Computed values

## BiScO4 in No. 13
DFT (r2SCAN) results
unit cell volume: 174.0 Å³
number of formula units Z: 2

## Ti3RhIrIn3 in No. 174
DFT (r2SCAN) results
unit cell volume (8 atoms): 141.0 Å³

## Re3OsN in P-3m1
DFT (r2SCAN) results
unit cell volume: 126.1 Å³
number of atoms in the cell: 10

## HfZr3F8 in No. 160
rVV10 results
unit cell volume (hexagonal axes): 504.3 Å³
number of formula units Z: 3
volume per atom: 14.01 Å³

## BaLaN4 in No. 5
DFT (PBEsol) results
unit cell volume (12 atoms): 188.9 Å³

## Al8V7SiO28 in No. 1
hybrid DFT (HSE06) results
unit cell volume: 517.4 Å³
number of formula units Z: 1

## Ag2MgZrSeS3 in No. 6
DFT (r2SCAN) results
unit cell volume (Z = 1): 175.5 Å³
volume per atom: 21.94 Å³

## NbAu3Zn2 in No. 123
DFT (LDA) results
unit cell volume (Z = 1): 91.51 Å³

## InAsTe3 in No. 36
rev-vdW-DF2 results
unit cell volume (Z = 4): 604.6 Å³
volume per atom: 30.23 Å³

## Zn2SnSe3S in No. 8
hybrid DFT (HSE06) results
unit cell volume (Z = 2): 350.3 Å³
volume per atom: 25.02 Å³

## HfGe in No. 62
hybrid DFT (HSE06) results
unit cell volume (8 atoms): 145.6 Å³

## ScInO3 in R3c
DFT (PBEsol) results
unit cell volume (hexagonal axes): 363.9 Å³
number of atoms in the cell: 30
volume per atom: 12.13 Å³